Within r2SCAN+rVV10, K4U3PuS8 (space group R-3m) is found to have a magnetic moment of 14.00 μB per formula unit.
Sc3Ge2Sb (space group Pmmn) was studied in r2SCAN+rVV10, where its magnetic moment equals 0.00 μB per formula unit.